DFT results

We ran DD-RSH-CAM on Sb on Se's site in β-GaSe [P63/mmc] and found that its transition level above valence band (0/-1) is 0.48 eV and its transition level below conduction band (0/-1) is 1.72 eV.